We ran r²SCAN+rVV10 on a-Sb–Te–Se–S (52 at.% Sb, 14 at.% Te, 21 at.% Se and 13 at.% S) (remark: a learned potential made the glass) and found that its mass density ρm is 5.39 g/cc. We ran r²SCAN+rVV10 on amorphous Ta55Hf29Zr16 oxide (remark: a learned potential made the glass) and found that its dens. is 7.930 g/cc, its tensile modulus is 115 GPa, its average number of nearest neighbors per cation is 6.04, its bond length averaged over all bonds is 2.037 Å and its energy of formation is -3.31 eV per atom. We ran r2SCAN on ilmenite-type magnesium titanate and found that its crystallographic density Dx is 3.90 g/cc, its E_hull (compound itself excluded from the hull) is -20 meV atom⁻¹ and its cohesive energy is 6.22 eV per atom. As measured, MgTiO3 (R-3) has a density of 3.91 g/cm³ (hexagonal). When amorphous Al65Ca19Si16 oxynitride with 38% N is calculated with r²SCAN+rVV10 (remark: a learned potential made the glass), the mass density ρm is 3.01 g/cc. We ran r2SCAN on BaSrMg4Cu4 [Cmmm, orthorhombic] and found that its crystallographic density Dx is 4.195 g/cc, its mean nearest-neighbour distance is 2.782 Å, its lattice constant a is 6.227 Å, its unit cell dimension b is 11.80 Å, its lattice constant c is 6.210 Å and its average distance d_avg from Ba to the 16 nearest atoms is 3.520 Å. When BN [F-43m] is calculated with r2SCAN, the crystallographic density Dx is 3.50 g/cc, the E_hull (compound itself excluded from the hull) is 59 meV atom⁻¹ and the cohesive energy is 6.81 eV per atom. When it is measured, the density is 3.48 g/cm³ (cubic, theoretical full density) and the cohesive energy is 6.8 eV per atom (zincblende). When Cs3Ag14Cd10 [P-3, trigonal] is calculated with r²SCAN+rVV10, the crystallographic density Dx is 6.78 g/cc, the E_hull (compound itself excluded from the hull) is 31 meV atom⁻¹, the cohesive energy is 2.25 eV per atom and the total DOS at the Fermi energy is 0.31 per eV per atom. We ran r2SCAN on BaRu2O6 [P-31m, trigonal] and found that its crystallographic density Dx is 5.38 g/cc, its E_hull (compound itself excluded from the hull) is -34 meV atom⁻¹ and its cohesive energy is 5.19 eV per atom. We ran r2SCAN on La2Cu4GeSb3 [P-4m2, tetragonal] and found that its crystallographic density Dx is 7.692 g/cc, its mean nearest-neighbour distance is 2.740 Å, its lattice constant a is 4.480 Å, its lattice constant c is 10.43 Å and its mean first-shell distance ⟨R⟩ for the Cu site is 2.602 Å. We ran r2SCAN on Ti3TaC2 [R-3m, rhombohedral] and found that its crystallographic density Dx is 7.22 g/cc. When monoclinic Cu6Sn5 is calculated with r2SCAN, the crystallographic density Dx is 8.33 g/cc, the E_hull (compound itself excluded from the hull) is 19 meV atom⁻¹, the cohesive energy is 3.59 eV per atom and the total DOS at the Fermi energy is 0.30 per eV per atom. Measurements on Cu6Sn5 (η, P63/mmc) find a density of 8.28 g/cm³ (298 K). We ran r2SCAN on AgSn4 [Ccce, orthorhombic] and found that its crystallographic density Dx is 7.530 g/cc, its mean nearest-neighbour distance is 2.902 Å, its lattice constant a is 6.481 Å, its unit cell dimension b is 12.22 Å, its lattice constant c is 6.491 Å and its average distance d_avg from Ag to the 8 nearest atoms is 2.912 Å.